Calculated properties

formula	space group	method	Seebeck coefficient with 10¹⁹ electrons per cm³ at 600 K by AMSET [μV/K]	rate at which polar phonons scatter electrons in the pure crystal at 600 K [per ps]	share of polar phonons in the pure crystal's scattering of electrons at 600 K [%]
Sb₂TeSe₂	#12	AMSET without the carriers' screening of phonons (r2SCAN's bands fitted to HSE06's, with spin-orbit coupling)	-273	88.7	92